Calculated properties

Within PBEsol, Be4Te3O [P-43m, no. 215] is found to have a conventional cell volume of 138.7 Å³ and a number of atoms in the cell of 8.

Within r2SCAN+rVV10, K4O(SO4) [P2_1/m, no. 11] is found to have a conventional cell volume of 380.0 Å³, a number of atoms in the cell of 20 and a volume per atom of 19.00 Å³.

SrOs2F11 [I4/mcm, no. 140] was studied in r²SCAN, where its conventional cell volume equals 871.9 Å³, its number of atoms in the cell equals 56 and its volume per atom equals 15.57 Å³.

Within PBE0, TlCa15YSi7O32 [Pm, no. 6] is found to have a conventional cell volume (Z = 1) of 785.1 Å³.

ZrB [R-3m, no. 166] was studied in r²SCAN, where its conventional cell volume (hexagonal axes) equals 166.9 Å³ and its number of formula units Z equals 6.

Within bond-order (force field), zinc-blende CdTe [F-43m] is found to have a conventional cell volume of 272.7 Å³, a number of formula units Z of 4 and a volume per atom of 34.09 Å³.

KRhGeS4 [Imma, no. 74] was studied in r²SCAN, where its conventional cell volume equals 593.4 Å³ and its number of formula units Z equals 4.

Ca2MnI6 [R-3, no. 148] was studied in LDA, where its conventional cell volume (hexagonal axes, 27 atoms) equals 941.5 Å³.

IrB [Cmcm, no. 63] was studied in PBEsol, where its conventional cell volume (Z = 8) equals 177.9 Å³.

CsCl-type PdCa [Pm-3m] was studied in PBE, where its conventional cell volume equals 44.10 Å³ and its number of formula units Z equals 1.

C6H4N10S2Zn [C2/c, no. 15] was studied in r2SCAN+rVV10, where its conventional cell volume equals 1151 Å³ and its number of formula units Z equals 4.

Within MACE-MPA-0 (machine-learned potential), NbNi2 [P6/mmm, no. 191] is found to have a conventional cell volume of 39.63 Å³ and a number of formula units Z of 1.

Within r2SCAN+D3(BJ), ZrSn2S6 [P-31m, no. 162] is found to have a conventional cell volume of 209.8 Å³, a number of formula units Z of 1 and a volume per atom of 23.31 Å³.

Within r²SCAN, CdAlGaSe3Te [P1, no. 1] is found to have a conventional cell volume (Z = 1) of 195.1 Å³.

Within LDA, K4ZnP2 [R-3m, no. 166] is found to have a conventional cell volume (hexagonal axes, Z = 3) of 661.1 Å³ and a volume per atom of 31.48 Å³.

Within r2SCAN+rVV10, Hf2RuN3 [Immm, no. 71] is found to have a conventional cell volume (Z = 2) of 132.4 Å³ and a volume per atom of 11.03 Å³.